Calculated properties

crystal  symmetry  system  functional  calculated widest gap in the density of states around EF [eV]  calculated energy of the lowest unoccupied state relative to the highest occupied state [eV]
N2ScY  Pmm2  S substitutional on N (site 7 of 8), 1 in 16  r2SCAN  0.346  0.000